Task: estimate the r2SCAN with HSE06 band edges result for the point defect Li<sub>Be</sub> in Ag<sub>2</sub>BeGeSe<sub>4</sub> (space group I-4).
Answer: no. of unpaired e⁻ (charge 0) 1 and no. of unpaired e⁻ (charge -1) 0.00

Task: estimate the GGA-PBEsol result for Mg<sub>6</sub>Se<sub>5</sub>O (space group P31m) (remark: doubtful).
Answer: orientationally averaged effective hole mass (harmonic average) 0.589 m_0

Measurements on VO2 (monoclinic, P21/c) find a static permittivity of 30 (low-temperature insulating phase, approximate).
Task: estimate the r2SCAN+U and HSE06 result for VO2 (space group Pbca).
Answer: total (electronic + ionic) dielectric constant 26.4

Q: What does r²SCAN give for CaBiTiO<sub>5</sub> (space group P2<sub>1</sub>/c)?
A: The Ti–O nearest-neighbor distance is 1.83 Å, the Bi–O nearest-neighbor distance is 2.17 Å and the Ca–O nearest-neighbor distance is 2.23 Å.

Task: estimate the r²SCAN result for Mg<sub>3</sub>InAl (space group Pnma).
Answer: C<sub>11</sub> 81.3 GPa, C<sub>12</sub> 34.2 GPa, C<sub>13</sub> 33.6 GPa, C<sub>22</sub> 84.3 GPa, C<sub>23</sub> 32.0 GPa and C<sub>33</sub> 86.7 GPa

Task: estimate the r²SCAN result for HfZr<sub>2</sub>Ni<sub>4</sub>Bi<sub>4</sub> (space group I-42m).
Answer: average ħω_LO 28 meV

Q: What does r²SCAN give for Al<sub>2</sub>NP (space group Pmn2<sub>1</sub>)?
A: The isotropic aggregate V<sub>S</sub> is 4.919 km s⁻¹ and the Debye temperature from elastic constants is 666.6 K.

Task: estimate the r2SCAN+U+rVV10 result for V<sub>3</sub>OF<sub>11</sub> (space group P2<sub>1</sub>).
Answer: E<sub>f</sub> -2.87 eV atom⁻¹

Task: estimate the r2SCAN+rVV10 with HSE06 band edges result for the point defect Tm<sub>Mg</sub> in NH<sub>4</sub>MgPO<sub>4</sub>·6H<sub>2</sub>O (space group Pmn2<sub>1</sub>) (equilibrated with the crystal's decomposition phases).
Answer: defect formation energy E^f for a mid-gap Fermi level 1.59 eV

Task: estimate the r²SCAN result for K<sub>2</sub>LiBS<sub>3</sub> (space group C2).
Answer: electron DOS mass m<sub>de</sub> 5.2 m_0, effective conduction band density of states (300 K) 3e+20 cm^-3, energy separation between the two lowest conduction bands 0.20 eV, m<sub>h</sub> 3.6 m_0, hole density-of-states effective mass 5.1 m_0 and effective DOS N<sub>v</sub> (T = 300 K) 2.9e+20 cm^-3

Task: estimate the r2SCAN+rVV10 result for Pb2BiAuTe2S3 (space group Pmmn) (at 300 K).
Answer: third-order anharmonic force in classically sampled thermal configurations as a percent of the harmonic force 21, % of heat-carrying phonon scattering from 4ph processes 24 and wave-like tunneling share of κ<sub>L</sub> in percent 20

Q: What does TASK give for Zn2PAt (space group I-42d)?
A: The average electron effective mass is 0.16 m_0.

Task: estimate the r²SCAN result for Ca<sub>4</sub>ZnGa (space group P4/mmm).
Answer: d ln M/d ln V -5.81 and bulk modulus 26.6 GPa

Q: What does r2SCAN+rVV10 give for a-Ge<sub>33</sub>Sb<sub>21</sub>Te<sub>23</sub>Se<sub>23</sub> (remark: a learned potential made the glass)?
A: The mass per unit volume is 5.412 g cm⁻³, the elastic modulus is 27.141 GPa, the mean number of nearest neighbours is 2.930, the mean bond distance is 2.660 Å and the formation energy relative to the pure elements is -0.016 eV atom⁻¹.

Task: estimate the HSE result for O on N's site next to O on N's site in BN (space group F-43m) (remark: shallow levels aren't counted).
Answer: maximum stable defect charge q 2 e and most negative thermodynamically stable charge state 0 e

Q: What does r²SCAN give for BaGaF<sub>5</sub> (space group C2/c)?
A: The electron occupation of the 2p subshell per fluorine atom is 5.7 and the occupied F 2p band centre relative to the VBM is -1.29 eV.